monoclinic BaSnNb₂O₈ (space group No. 12) / r²SCAN / convex hull distance ΔE_hull 124 meV atom⁻¹ / cohesive energy (E_coh) 6.09 eV atom⁻¹ / mass density 4.56 g/cm^3 / ΔE_f with SOC -2.682 eV atom⁻¹
monoclinic PdAs₂F₈ (space group No. 12) / r2SCAN+rVV10 / convex hull distance ΔE_hull 132 meV atom⁻¹ / cohesive energy (E_coh) 3.56 eV atom⁻¹ / mass density 4.08 g/cm^3
Y2InSbO7 (space group Imma) / r²SCAN / convex hull distance ΔE_hull 0.0 meV atom⁻¹ / cohesive energy (E_coh) 5.77 eV atom⁻¹ / mass density 6.18 g/cm^3 / ΔE_f with SOC -2.761 eV atom⁻¹
ZrTi2Ni4Sb4 (space group I-42m) / r²SCAN / convex hull distance ΔE_hull 11 meV atom⁻¹ / cohesive energy (E_coh) 4.64 eV atom⁻¹ / mass density 7.26 g/cm^3 / ΔE_f with SOC -0.650 eV atom⁻¹
tetragonal Na₅Dy₄Si₄O₁₆F (space group No. 82) / r²SCAN (remark: 4f levels left out) / convex hull distance ΔE_hull 0.0 meV atom⁻¹ / mass density 5.33 g/cm^3
tetragonal C₁₇H₁₆N₂ (space group No. 80) / r2SCAN+rVV10 / convex hull distance ΔE_hull 173 meV atom⁻¹ / cohesive energy (E_coh) 5.09 eV atom⁻¹ / mass density 1.18 g/cm^3
monoclinic Ni₄AmO₈ (space group No. 12) / r2SCAN+U / convex hull distance ΔE_hull 122 meV atom⁻¹ / mass density 6.56 g/cm^3 / ΔE_f with SOC -1.405 eV atom⁻¹
monoclinic C₂H₅Cl (space group No. 14) / r2SCAN+rVV10 / convex hull distance ΔE_hull 45 meV atom⁻¹ / cohesive energy (E_coh) 3.83 eV atom⁻¹ / mass density 1.34 g/cm^3
orthorhombic Rb₂HfSeS₂ (space group No. 63) / r2SCAN+rVV10 / convex hull distance ΔE_hull 0.0 meV atom⁻¹ / cohesive energy (E_coh) 4.57 eV atom⁻¹ / mass density 4.42 g/cm^3 / ΔE_f with SOC -1.702 eV atom⁻¹
triclinic C₈H₉Cl₂NO₄ (space group No. 2) / r2SCAN+rVV10 / convex hull distance ΔE_hull 258 meV atom⁻¹ / cohesive energy (E_coh) 4.66 eV atom⁻¹ / mass density 1.73 g/cm^3
tetragonal Ba₅Gd₈Co₄O₂₁ (space group No. 87) / r2SCAN+U / convex hull distance ΔE_hull 0.0 meV atom⁻¹ / mass density 7.51 g/cm^3
monoclinic C₁₅H₁₈N₄O₃ (space group No. 4) / r2SCAN+rVV10 / convex hull distance ΔE_hull 256 meV atom⁻¹ / cohesive energy (E_coh) 4.77 eV atom⁻¹ / mass density 1.44 g/cm^3
triclinic OsC₆N₄H₈Cl₄ (space group No. 2) / r2SCAN+rVV10 / convex hull distance ΔE_hull 229 meV atom⁻¹ / cohesive energy (E_coh) 4.48 eV atom⁻¹ / mass density 2.80 g/cm^3 / ΔE_f with SOC -0.222 eV atom⁻¹
monoclinic Rb₃Ba₂PuO₆ (space group No. 12) / r2SCAN+U / convex hull distance ΔE_hull 0.0 meV atom⁻¹ / mass density 5.93 g/cm^3
PbIn2Br8 (space group C2/c) / r2SCAN+rVV10 / convex hull distance ΔE_hull 64 meV atom⁻¹ / cohesive energy (E_coh) 2.80 eV atom⁻¹ / mass density 4.73 g/cm^3 / ΔE_f with SOC -0.928 eV atom⁻¹
orthorhombic LiB₁₃C₂ (space group No. 74) / r²SCAN / convex hull distance ΔE_hull 0.0 meV atom⁻¹ / cohesive energy (E_coh) 6.28 eV atom⁻¹ / mass density 2.32 g/cm^3